With HSE06, we obtain for In3Al2PSb4 (space group Cm) (+1.5% shear strain between [010] and [001]) a computed band gap of 0.8 eV.